Simulation summary

With r2SCAN meta-GGA, we obtain for tetragonal Sc3TiRu4 (P4/mmm) a ΔE_hull of 4 meV per atom, a cohesive energy (E_coh) of 5.88 eV atom⁻¹, an electronic DOS g(E_F) of 0.60 per eV per atom, a γ_bare of 11.28 mJ/(mol K²) and a crystal density of 7.73 g/cm^3.
With r2SCAN meta-GGA, we obtain for Sr3Rh4Sn4 (I-43m) a ΔE_hull of 0.0 meV per atom, a cohesive energy (E_coh) of 4.36 eV atom⁻¹, an electronic DOS g(E_F) of 0.45 per eV per atom, a γ_bare of 11.6 mJ/(mol K²), a crystal density of 7.15 g/cm^3 and a SOC-corrected formation energy of -0.703 eV atom⁻¹.
Calculations on cubic BaPu2O4 (Fd-3m) with r2SCAN meta-GGA yield a ΔE_hull of 0.0 meV per atom, a cohesive energy (E_coh) of 6.09 eV atom⁻¹, an electronic DOS g(E_F) of 0.04 per eV per atom, a γ_bare of 0.63 mJ/(mol K²), a crystal density of 8.50 g/cm^3 and a SOC-corrected formation energy of -3.228 eV atom⁻¹.
With PBEsol+DMFT, we obtain for monoclinic ZrTi2Te4 (C2/m) an electronic heat capacity coefficient of 18.109 mJ/(mol K²).
Calculations on tetragonal Co4RuAl3 (P4mm) with PBEsol+DMFT yield an electronic heat capacity coefficient of 115.68 mJ/(mol K²).
Calculations on rhombohedral Sc3Zn7Ga2 (R-3m) with r2SCAN meta-GGA yield a ΔE_hull of 117 meV per atom, a cohesive energy (E_coh) of 2.67 eV atom⁻¹, an electronic DOS g(E_F) of 0.60 per eV per atom, a γ_bare of 17.0 mJ/(mol K²) and a crystal density of 6.18 g/cm^3.
With r2SCAN meta-GGA, we obtain for cubic La12Ni6In (Im-3) a ΔE_hull of 0.0 meV per atom, a cohesive energy (E_coh) of 4.37 eV atom⁻¹, an electronic DOS g(E_F) of 0.98 per eV per atom, a γ_bare of 43.9 mJ/(mol K²) and a crystal density of 6.63 g/cm^3.
With r2SCAN meta-GGA, we obtain for trigonal Mg2SeS (P3m1) a 50 K vibrational entropy of 11.6 J/(mol K), a 100 K vibrational entropy of 35.6 J/(mol K), a 200 K vibrational entropy of 80.8 J/(mol K), a 298 K vibrational entropy of 114.8 J/(mol K), a 600 K vibrational entropy of 180.8 J/(mol K) and a 1000 K vibrational entropy of 230.8 J/(mol K).
With PBEsol+DMFT, we obtain for a tetragonal V4SiSb2(1 0 1) slab (I4/mcm) (4.2 Å film) an electronic heat capacity coefficient of 19.439 mJ/(mol K²).
Calculations on monoclinic Ba6Rh2Au (C2/m) with r2SCAN meta-GGA yield a ΔE_hull of 46 meV per atom, a cohesive energy (E_coh) of 3.25 eV atom⁻¹, an electronic DOS g(E_F) of 0.74 per eV per atom, a γ_bare of 15.66 mJ/(mol K²), a crystal density of 5.09 g/cm^3 and a SOC-corrected formation energy of -0.300 eV atom⁻¹.
With r2SCAN meta-GGA, we obtain for orthorhombic HfNiPd (Amm2) a ΔE_hull of 101 meV per atom, a cohesive energy (E_coh) of 5.61 eV atom⁻¹, an electronic DOS g(E_F) of 0.37 per eV per atom, a γ_bare of 2.61 mJ/(mol K²), a crystal density of 12.4 g/cm^3 and a SOC-corrected formation energy of -0.573 eV atom⁻¹.
With r2SCAN meta-GGA, we obtain for hexagonal ZrAuGa (P63mc) a ΔE_hull of 0.0 meV per atom, a cohesive energy (E_coh) of 4.67 eV atom⁻¹, an electronic DOS g(E_F) of 0.30 per eV per atom, a γ_bare of 2.13 mJ/(mol K²), a crystal density of 10.66 g/cm^3 and a SOC-corrected formation energy of -0.721 eV atom⁻¹.
Calculations on Fe4Al (I4/m) with r2SCAN+DMFT at 600 K with a fixed double counting yield a relative DMFT spectral weight of the magnetic ions at the poorer gap edge (taken as 0 for no gap or a gap set by a wide band) of 0.00 % and an electronic heat capacity coefficient by DMFT of 90.0 mJ/(mol K²).
Calculations on Fe2Pd6Ga (C2/m) with r2SCAN meta-GGA yield a ΔE_hull of 46 meV per atom, a cohesive energy (E_coh) of 4.36 eV atom⁻¹, an electronic DOS g(E_F) of 0.47 per eV per atom, a γ_bare of 9.90 mJ/(mol K²) and a crystal density of 10.54 g/cm^3.
Calculations on trigonal Ta5VCN2 (P3m1) with PBEsol+DMFT yield an electronic heat capacity coefficient of 11.484 mJ/(mol K²).
Calculations on trigonal LaAgAu2Ga2 (P-3m1) with r2SCAN meta-GGA yield a ΔE_hull of 69 meV per atom, a cohesive energy (E_coh) of 3.79 eV atom⁻¹, an electronic DOS g(E_F) of 0.51 per eV per atom, a γ_bare of 7.20 mJ/(mol K²), a crystal density of 10.51 g/cm^3 and a SOC-corrected formation energy of -0.581 eV atom⁻¹.